DFT results

crystal; space group; case; functional; remark; result
HCl phase III (100); -; -; r²SCAN+rVV10; -; surface ionization energy 8.32 eV
CaZn7O8; P3m1; -; r2SCAN; -; "rms displacement at 298 K (Ca, c) 0.142 Å; rms displacement at 298 K (Ca, perpendicular to c) 0.093 Å; rms displacement at 298 K (Zn, c) 0.094 Å; rms displacement at 298 K (Zn, perpendicular to c) 0.089 Å; rms displacement at 298 K (O, c) 0.099 Å; rms displacement at 298 K (O, perpendicular to c) 0.089 Å"
non-crystalline La0.56Si0.44O1.106N0.409; -; -; HSE06; a learned potential made the glass; computed gap with tail states 3.950 eV
Ca4Bi2S7; R-3m, #166; -; HSE06+D3; -; "computed least direct gap 1.94 eV; computed band gap with spin-orbit coupling 1.19 eV; density 4.43 g/cm³; energy above competing phases 28 meV/atom"
YSi2N3; Pnna, #52; -; r2SCAN; -; computed band gap 2.00 eV
CsZn5Cl11; C2/m; -; r²SCAN+rVV10 shifted to the HSE06 gap; -; "onset of direct absorption at 1 per μm 5.61 eV; computed onset above band gap 0.31 eV; onset of direct absorption at 10 per μm 6.23 eV; direct absorption at 589 nm 0.00 per μm; efficiency of an ideal solar cell 0.5 μm thick by direct absorption 0.0 %"
Sc2OsSi; F-43m, #216; -; r²SCAN+rVV10; -; "shear modulus 31 GPa; Young's modulus 87 GPa"
Mo(S1−xSex)2 (x = 0.6285); R3m, #160; random substitutional alloy; HSE06; -; "computed band gap with spin-orbit coupling 1.43 eV; computed least direct gap 1.99 eV; computed gap bowing 0.00 eV"
HfO2–crystalline TaTi interface; -; -; r2SCAN; "a learned potential made the glass; this method failed its lab check"; effective work function 3.648 eV
Hf2SnB; P63/mmc, #194; -; r2SCAN; -; states at Fermi level with spin-orbit coupling 0.25 per eV per atom
Ruddlesden–Popper Sr2FeO3F; -; -; r2SCAN; -; mean spins with what they induce (Fe) 4.69 μB
Ba3Ru2O7 (103); I4/mmm, #139; terminated by half a plane of O, with Ba beneath; r2SCAN; -; tensile surface stress averaged over directions 0.9 N/m
C10H4N4S4; P21/c; at 4 GPa; r²SCAN+rVV10; -; mean electron mass 2.18 m_e
TaW3; Cmcm, #63; -; r2SCAN; -; "plasma frequency 6.22 eV; rms Fermi velocity 8.38 ×10⁵ m/s; resistivity times mean free path 11.5 ×10⁻¹⁶ Ω m²; lowest plasma frequency 5.49 eV; highest plasma frequency 6.67 eV; resistivity times mean free path along best axis 10.6 ×10⁻¹⁶ Ω m²"
LaGeSe3; P21/c, #14; -; r²SCAN+rVV10; -; "shear modulus 22 GPa; Young's modulus 57 GPa"
Cs3Rb3ZnF8; R-3m; -; r2SCAN; -; "field gradient Vzz (Cs) 15.5 ×10²¹ V/m²; field gradient's asymmetry (Cs) 0.96; quadrupole coupling size (Cs) 1.28 MHz; highest NQR line (Cs) 0.248 MHz; field gradient Vzz (Rb) 8.77 ×10²¹ V/m²; field gradient's asymmetry (Rb) 0.48"
Li2LaNpO6; R-3, #148; -; r2SCAN; -; "field gradient Vzz (Li) 0.133 ×10²¹ V/m²; field gradient's asymmetry (Li) 0.00; quadrupole coupling size (Li) 0.128 MHz; highest NQR line (Li) 0.064 MHz; field gradient Vzz (La) -18.3 ×10²¹ V/m²; field gradient's asymmetry (La) 0.00"
Y6C2N; C2/m, #12; -; r²SCAN+rVV10; -; net moment 0.11 μB/atom
In4Se3S; Imm2, #44; S_Se× (site 1 of 3), 32-atom cell; HISS; -; "computed widest gap near the Fermi level 1.605 eV; computed gap between filled and empty levels 1.605 eV"
tetragonal Sm2O2Te (103)/cubic InP (110) interface; -; -; r²SCAN+rVV10; -; "work of separation 0.743 J/m²; shortest distance across 2.28 Å; interface dipole -1.16 eV"
Mg2Al2S5; P-3m1, #164; negative charge carriers (e⁻); HSE06 + SOC; -; "highest power factor over relaxation time (300 K) 19 ×10¹⁰ W/(m K² s); highest power factor over relaxation time (600 K) 52 ×10¹⁰ W/(m K² s); highest power factor over relaxation time (900 K) 86 ×10¹⁰ W/(m K² s)"
Y4AlSb; F-43m; -; r2SCAN; -; "electrons per atom (filled shells, Sb 5p) 3.8; band centre from the Fermi level (filled shells, Sb 5p) -3.12 eV"
γ-Mg2GeO4 (100); -; terminated by half a plane of Mg2O4, with Ge beneath; r2SCAN; -; computed gap at face 2.66 eV
Na2ZrTe3; C2/m, #12; -; r2SCAN; -; net moment 0.00 μB/atom
La2Co5Si4; Fmmm; -; r2SCAN; -; "shear modulus 68.1 GPa; Young's modulus 173 GPa; Poisson ratio 0.27; density 6.60 g/cm³; hydrostatic bulk modulus 124 GPa; universal anisotropy index 0.69"
Ag2CdO4; I41/a, #88; O_i; r²SCAN with HSE06 band edges; -; "zero phonon line (electron capture at charge +1) 1.26 eV; relaxation energy (electron capture at charge +1) 0.47 eV; mean phonon energy (electron capture at charge +1) 49 meV; classical barrier to nonradiative capture (electron capture at charge +1) 0.32 eV; emission peak if radiative (electron capture at charge +1) 0.78 eV; emission width at 300 K (electron capture at charge +1) 0.42 eV"
MgCoGe; P4/nmm, #129; -; HSE06; -; lowest optical phonon at the zone centre (negative if imaginary) 149.5 cm⁻¹
Ba2GaBiAs; P21/m; -; r²SCAN+rVV10; -; "quadrupole coupling size (Bi) 492 MHz; highest NQR line (Bi) 75.8 MHz; field gradient Vzz (As) 11.8 ×10²¹ V/m²; field gradient's asymmetry (As) 0.89; quadrupole coupling size (As) 88.6 MHz; highest NQR line (As) 49.9 MHz"
Ba6TeSe3S2; C2/m; -; r²SCAN+rVV10; -; "vibrational free energy (50 K) 18 meV/atom; vibrational free energy (100 K) 11 meV/atom; vibrational free energy (200 K) -17 meV/atom; vibrational free energy (298 K) -58 meV/atom; vibrational free energy (600 K) -226 meV/atom; vibrational free energy (1000 K) -509 meV/atom"
hexagonal MoSe2 (0001)/trigonal CaMg2Sb2 (10-11); -; -; r²SCAN+rVV10 with HSE06 band edges; -; "valence offset (film less substrate) -1.17 eV; conduction offset (film less substrate) -0.95 eV"
Na3CrH6; C2/m, #12; -1.5% biaxial strain in the (001) plane, other dimensions held; r2SCAN; -; "onset of strong absorption (10 per μm) 4.269 eV; reflectance at 589 nm 9.823 %; refractive index at 589 nm 1.913; extinction coefficient at 589 nm 0.000; refractive index at 193 nm 1.643; extinction coefficient at 193 nm 0.991"
MgPd6Al8; R-3, #148; -; r2SCAN; -; bulk modulus 132 GPa